First-principles data

LiIr$_{4}$Pt$_{2}$Cu in P3m1 was studied in r2SCAN, where its formation energy equals -0.14 eV per atom.

HfIrAs in P6$_{3}$mc was studied in PBE, where its formation energy equals -0.69 eV per atom.

CaYB3C2 in Amm2 was studied in PBEsol, where its formation energy equals -0.38 eV per atom.

LiBH$_{2}$S in Cmme was studied in r2SCAN, where its formation energy equals -0.45 eV per atom.

Within PBEsol, MgNiSb in P4/nmm is found to have a formation energy of -0.38 eV per atom.

NiZrS2 in P3m1 was studied in r2SCAN, where its formation energy equals -1.38 eV per atom.

Within PBEsol, Mg$_{2}$Cd in Fm-3m is found to have a formation energy of 0.04 eV per atom.

ZrTi$_{2}$O$_{6}$ in I-42d was studied in r2SCAN, where its formation energy equals -3.42 eV per atom.